formula; symmetry; theory; remark; result
MoIrZn intermetallic; #99; r2SCAN meta-GGA; -; "convex hull distance ΔE_hull 58 meV per atom; cohesive energy E_c 4.96 eV per atom; total density of states (TDOS) at E_F 0.39 per eV per atom; unenhanced Sommerfeld coefficient γ 2.73 mJ/(mol K²); D_calc 13.59 g/cm3; E_form (SOC) -0.211 eV per atom"
barium nickel phosphide BaNi5P3; #63; r2SCAN meta-GGA; -; "convex hull distance ΔE_hull 43 meV per atom; cohesive energy E_c 4.66 eV per atom; total density of states (TDOS) at E_F 0.55 per eV per atom; unenhanced Sommerfeld coefficient γ 11.61 mJ/(mol K²); D_calc 6.91 g/cm3"
Ca2La2Rh intermetallic; #123; r2SCAN meta-GGA; -; "convex hull distance ΔE_hull 40 meV per atom; cohesive energy E_c 3.82 eV per atom; total density of states (TDOS) at E_F 0.86 per eV per atom; unenhanced Sommerfeld coefficient γ 10.10 mJ/(mol K²); D_calc 4.16 g/cm3"
erbium molybdenum boride ErMoB3; #11; r2SCAN meta-GGA; -; "convex hull distance ΔE_hull 0.0 meV per atom; total density of states (TDOS) at E_F 0.20 per eV per atom; unenhanced Sommerfeld coefficient γ 2.40 mJ/(mol K²); D_calc 8.69 g/cm3"
cesium manganese rhodium arsenide CsMnRhAs2; #119; r2SCAN meta-GGA; -; "convex hull distance ΔE_hull 84 meV per atom; cohesive energy E_c 3.61 eV per atom; total density of states (TDOS) at E_F 0.36 per eV per atom; unenhanced Sommerfeld coefficient γ 4.20 mJ/(mol K²); D_calc 6.06 g/cm3"
Y3Cu2In3 intermetallic; #189; r2SCAN meta-GGA; -; "convex hull distance ΔE_hull 49 meV per atom; cohesive energy E_c 3.90 eV per atom; total density of states (TDOS) at E_F 0.52 per eV per atom; unenhanced Sommerfeld coefficient γ 9.92 mJ/(mol K²); D_calc 6.70 g/cm3"
La2Pd3Ga4Sn intermetallic; #115; r2SCAN meta-GGA; -; "convex hull distance ΔE_hull 37 meV per atom; cohesive energy E_c 4.29 eV per atom; total density of states (TDOS) at E_F 0.52 per eV per atom; unenhanced Sommerfeld coefficient γ 12.4 mJ/(mol K²); D_calc 8.08 g/cm3; E_form (SOC) -0.809 eV per atom"
Ag3ZnAl2 intermetallic; #59; r2SCAN meta-GGA; -; "convex hull distance ΔE_hull 10 meV per atom; cohesive energy E_c 2.91 eV per atom; total density of states (TDOS) at E_F 0.25 per eV per atom; unenhanced Sommerfeld coefficient γ 3.60 mJ/(mol K²); D_calc 7.62 g/cm3"
Ba3Pd4Zn2 intermetallic; #12; r2SCAN meta-GGA; -; "convex hull distance ΔE_hull 27 meV per atom; cohesive energy E_c 3.40 eV per atom; total density of states (TDOS) at E_F 0.51 per eV per atom; unenhanced Sommerfeld coefficient γ 10.89 mJ/(mol K²); D_calc 7.10 g/cm3"
PrPt4In intermetallic; #216; r2SCAN meta-GGA; 4f levels left out; "convex hull distance ΔE_hull 0.0 meV per atom; total density of states (TDOS) at E_F 0.53 per eV per atom; unenhanced Sommerfeld coefficient γ 7.44 mJ/(mol K²); D_calc 15.23 g/cm3; E_form (SOC) -0.832 eV per atom"
ordered HfTa0.5Nb2.5; #139; r2SCAN meta-GGA; -; "convex hull distance ΔE_hull 57 meV per atom; cohesive energy E_c 6.55 eV per atom; total density of states (TDOS) at E_F 1.42 per eV per atom; unenhanced Sommerfeld coefficient γ 13.36 mJ/(mol K²); D_calc 10.92 g/cm3; E_form (SOC) 0.051 eV per atom"
TaNbMnRu; P4mm; r2SCAN meta-GGA; -; "convex hull distance ΔE_hull 63 meV per atom; cohesive energy E_c 6.18 eV per atom; total density of states (TDOS) at E_F 0.44 per eV per atom; unenhanced Sommerfeld coefficient γ 4.20 mJ/(mol K²); D_calc 11.95 g/cm3; E_form (SOC) -0.206 eV per atom"